Computed values

* AgCuGa2Se2Te2 in C2: r2SCAN+SOC (remark: The undoped crystal's own electrons and holes change the coefficient by 10 μV/K or more up to 10¹⁸ per cm³ at 600 K and up to 10¹⁹ at 900 K, and the second set's often at heavier doping and lower temperature too. Those values, of which some even have their sign reversed, hang on the gap, and on giving electrons and holes the same relaxation time. r2SCAN usually makes a gap too narrow. HSE06 gives these bands a gap of 1.07 eV) relaxation-time-normalized conductivity at 300 K (undoped, third-highest principal value) 4.3e-05 ×10¹⁸ per Ω m s, relaxation-time-normalized conductivity at 600 K (undoped, third-highest principal value) 0.019 ×10¹⁸ per Ω m s, relaxation-time-normalized conductivity at 900 K (undoped, third-highest principal value) 0.19 ×10¹⁸ per Ω m s
* Ag3CN3O6S in P-1: r2SCAN stiffness coefficient c24 7.0 GPa, stiffness coefficient c25 1.5 GPa, stiffness coefficient c26 2.9 GPa, stiffness coefficient c34 10.6 GPa, stiffness coefficient c35 -0.2 GPa, stiffness coefficient c36 0.7 GPa